MgTaCoZn in F-43m
functional: r²SCAN
total magnetic moment per formula unit: 0.00 μB

ZrSn(BO3)2 in R-3
functional: r²SCAN
total magnetic moment per formula unit: 0.00 μB

MnH2CPO6 in C2/m
functional: r2SCAN+U
total magnetic moment per formula unit: 0.00 μB

Er2SbSe in R-3m
functional: PBEsol
remark: another spin order may be lower
total magnetic moment per formula unit: 5.01 μB

K2Mn2TeO6 in C2/m
functional: r2SCAN+U
total magnetic moment per formula unit: 0.00 μB

IrPdCo2Si2 in P4mm
functional: HSE12
remark: doubtful: it relaxed to a cell whose proportions differ from the given one's by over 8%; another spin order may be lower
total magnetic moment per formula unit: 3.13 μB

La7InAl7HfO24 in Cm
functional: r2SCANh
total magnetic moment per formula unit: 0.00 μB

Li3RhH4 in Cmcm
functional: r²SCAN
total magnetic moment per formula unit: 0.00 μB

rock-salt CrN in Fm-3m
functional: PBEsol
remark: not the ground state
total magnetic moment per formula unit: 1.90 μB

KTmS2 in R-3m
functional: HSE06
remark: other calculations of this phase find no net moment
total magnetic moment per formula unit: 2.0 μB

Ta2Ti2CN3 in P3m1
functional: r²SCAN
remark: another spin order may be lower
total magnetic moment per formula unit: 1.65 μB

VBr2Cl in Ama2
functional: LDA
remark: another spin order may be lower
total magnetic moment per formula unit: 1.57 μB

magnesium chromite (MgCr2O4) in Fd-3m
functional: revPBE+D3
remark: in its own antiferromagnetic order
total magnetic moment per formula unit: 0.00 μB

Cs2AsP2 in Fmmm
functional: r2SCAN+rVV10
total magnetic moment per formula unit: 0.00 μB

K2LiNpSe4 in P2/m
functional: r2SCAN+rVV10
total magnetic moment per formula unit: 0.00 μB

Lu2Sc2Os in I4/mmm
functional: PBEsol
total magnetic moment per formula unit: 0.00 μB

BaPbRuSnO6 in I-4
functional: PBE
remark: another spin order may be lower
total magnetic moment per formula unit: 2.04 μB

LaBiMoO6 in Pcca
functional: r²SCAN
total magnetic moment per formula unit: 0.00 μB

URh2Si2 in I4/mmm
functional: r²SCAN
total magnetic moment per formula unit: 0.00 μB

WPt2Co in Ama2
functional: r2SCAN+rVV10
remark: another spin order may be lower
total magnetic moment per formula unit: 1.4 μB

TlRuH2F8 in C2/m
functional: r2SCAN+rVV10
total magnetic moment per formula unit: 0.00 μB

RbNaMnF5 in Pmmm
functional: PBEsol
remark: another spin order may be lower
total magnetic moment per formula unit: 4.0 μB

NH4MoCl4 in C2
functional: r2SCAN+rVV10
total magnetic moment per formula unit: 0.00 μB

GdAg14Cd6GaSn6Te14Se14 in C2
functional: r2SCAN+rVV10
remark: the magnetic order is undecided
total magnetic moment per formula unit: 7.00 μB

NbSe2I2 in C2/m
functional: r2SCAN+rVV10
total magnetic moment per formula unit: 0.00 μB

MgIrO4 in P2/c
functional: r²SCAN
total magnetic moment per formula unit: 0.00 μB

Ca5V4O15 in P321
functional: r²SCAN
total magnetic moment per formula unit: 0.00 μB

WCo8 in I4/mmm
functional: PBEsol+SOC
total magnetic moment per formula unit: 9.40 μB

PrSiB3 in I4_1/amd
functional: PBE
remark: 4f moments left out
total magnetic moment per formula unit: 0.00 μB

PbAs4O12 in R-3
functional: r²SCAN
total magnetic moment per formula unit: 0.00 μB

In3AsS3 in Amm2
functional: r²SCAN
total magnetic moment per formula unit: 0.00 μB

Mn2MoN in R-3m
functional: N12
remark: not the ground state
total magnetic moment per formula unit: 2.6 μB